| compound | symmetry | system | functional | theoretical E_LUMO − E_HOMO [eV] |
|---|---|---|---|---|
| PbSrBa₂O | P4/mmm, tetragonal | zirconium substitutional on strontium, 25% Zr doping, +3.6% biaxial strain in the (001) plane | PBE0 | 0.000 |
| InAs | I4̄m2, tetragonal | sulfur substitutional on arsenic, 6.25% S doping, -1% biaxial strain in the (001) plane | PBE | 0.000 |
| Mo4S3Se3Te2 | Pm | neutral Te vacancy (site 2 of 2), 24-atom cell | TPSS | 0.117 |
| B₂NP | R3m, rhombohedral | - | PBE | 0.188 |